First-principles data

formula & symmetry & theory & remark & result \\
\hline
NiGe2O6 & P42/mnm & HSEsol & - & total spin moment 0.00 μB per formula unit \\
V3InO6 & R3 & r2SCAN & another spin order may be lower & total magnetic moment 6.0 μB per formula unit \\
Cu16Cd8GeSi8Te7S24 & Cm & r2SCANh & - & total spin moment 0.00 μB per formula unit \\
Li2In & Cmcm & r2SCAN & - & magnetic moment 0.00 μB/formula unit \\
K4RhO5 & I4 & r2SCAN & - & total magnetic moment 0.00 μB per formula unit \\
MnNiAs & P4/nmm & r2SCAN & - & net magnetic moment 0.00 μB per formula unit \\
CsFe2As2 & I4/mmm & r2SCAN+SOC & other calculations of this phase find no net moment & magnetic moment per formula unit 2.34 μB \\
Ba3Mn2O5(OH)2 & C2 & r2SCAN+rVV10 & - & net moment per formula unit 0.00 μB \\